Computed values

* Ba4HfIr3O12 (R-3m): r²SCAN ηQ(Hf) 0.00
* BaCu3P3 (Pm-3n): r²SCAN ηQ(P) 0.00
* RuIr3O8 (Immm): r²SCAN ηQ(Ru) 0.97, Ru quadrupolar coupling constant CQ (absolute value) 126 MHz, highest ν_NQR(Ru) 33.4 MHz
* Rb4CaMn3F12 (Im-3m): r²SCAN+U ηQ(Mn) 0.00, Mn quadrupolar coupling constant CQ (absolute value) 14.9 MHz, highest ν_NQR(Mn) 4.47 MHz
* NiIr2Pd (R-3m): r²SCAN ηQ(Ni) 0.00, electric field gradient Vzz at Pd 2.13 ×10²¹ V/m², ηQ(Pd) 0.00
* Ba2Ni2Ge (R-3m): r²SCAN+rVV10 ηQ(Ni) 0.00
* La2YIr9 (R-3m): r²SCAN ηQ(La) 0.00, electric field gradient Vzz at Y 9.98 ×10²¹ V/m², ηQ(Y) 0.00
* Co2GaGe2 (P-3m1): r²SCAN ηQ(Ge) 0.00, Ge quadrupolar coupling constant CQ (absolute value) 61.0 MHz, highest ν_NQR(Ge) 10.2 MHz
* KLiPbCl6 (P312): r²SCAN+rVV10 ηQ(Pb) 0.00, electric field gradient Vzz at Cl 18.4 ×10²¹ V/m², ηQ(Cl) 0.18, Cl quadrupolar coupling constant CQ (absolute value) 36.4 MHz, highest ν_NQR(Cl) 18.3 MHz
* HfMoIr6 (P4/mmm): r²SCAN ηQ(Hf) 0.00, electric field gradient Vzz at Mo 1.05 ×10²¹ V/m², ηQ(Mo) 0.00
* Sr4CaTa3O12 (Im-3m): r²SCAN ηQ(Ta) 0.00, Ta quadrupolar coupling constant CQ (absolute value) 4156 MHz, highest ν_NQR(Ta) 891 MHz
* BaSr3Ca9 (Cc): r²SCAN ηQ(Ba) 0.56